DFT results

[GGA-PBEsol] Mn₃P (No. 182) (remark: not the ground state): volume of the unit cell = 101.6 Å³, number of atoms in the cell = 8
[r²SCAN] Ga2SiS (I-42d): volume of the unit cell (16 atoms) = 344.3 Å³, volume per atom = 21.52 Å³
[GGA-PBEsol] InAlPSb (No. 115): volume of the unit cell (8 atoms) = 216.1 Å³, volume per atom = 27.01 Å³
[HSE] Ag3O (P-31m): volume of the unit cell = 124.4 Å³, number of atoms in the cell = 8